First-principles data

Q: What does r2SCAN+rVV10 give for a PdS$_2$ (001)/Ge (100) stack?
A: The work of separation is 0.955 J/m², the shortest distance across is 2.50 Å and the interface dipole is 0.489 eV.

Q: What does r2SCAN+rVV10 give for an In$_2$Si$_2$O$_7$ (010)/SrCuAs (0001) stack?
A: The work of separation is 2.41 J/m², the shortest distance across is 2.27 Å and the interface dipole is 3.37 eV.

Task: estimate the r2SCAN+rVV10 result for a Ru (10$\bar{1}$0)/BeSiN$_2$ (010) stack (remark: this method failed a lab check: work of separation).
Answer: work of separation 2.75 J/m²

Q: What does r2SCAN+rVV10 give for a K$_2$S$_3$ (110)/cubic GeTe (111) stack?
A: The work of separation is 0.373 J/m², the shortest distance across is 2.47 Å and the interface dipole is -1.03 eV.

Q: What does r2SCAN+rVV10 give for Cr(110) on Nb-ended Nb2AlC(0001) (211 MAX structure)?
A: The work of separation is 4.58 J/m², the work of adhesion (at most twice the metal's surface energy) is 4.58 J/m² and the spacing is 2.42 Å.

Q: What does r2SCAN+rVV10 give for a PrMg$_2$ (110)/Li (110) stack?
A: The work of separation is 1.40 J/m², the shortest distance across is 3.01 Å and the contact potential is 0.00761 eV.

Task: estimate the r2SCAN+rVV10 result for F-43m ZnSe(100) on R-3m NaHoS2(10-14).
Answer: work of separation 0.807 J/m², shortest distance across 2.37 Å and interface dipole 0.950 eV

Task: estimate the r2SCAN+rVV10 result for Pm-3m SrTiO3(110) on F-43m BAs(110).
Answer: work of separation 1.09 J/m², shortest distance across 1.41 Å and interface dipole -0.965 eV

Q: What does r2SCAN+rVV10 give for an AlN (10$\bar{1}$0)/ScVO$_4$ (110) stack?
A: The work of separation is 2.25 J/m², the shortest distance across is 1.74 Å and the interface dipole is -0.746 eV.

Q: What does r2SCAN+rVV10 give for F-43m ZnS(110) on I-42d AgAlS2(110)?
A: The work of separation is 0.52 J/m², the shortest distance across is 2.28 Å and the interface dipole is -0.64 eV.

Task: estimate the r2SCAN+rVV10 result for a Na (100)/Y$_5$Si$_3$ (10$\bar{1}$0) stack.
Answer: work of separation 0.944 J/m², shortest distance across 2.96 Å and contact potential -0.323 eV

Q: What does r2SCAN+rVV10 give for a CuGaS$_2$ (110)/BaSnO$_3$ (110) stack?
A: The work of separation is 1.04 J/m², the shortest distance across is 1.87 Å and the interface dipole is 0.770 eV.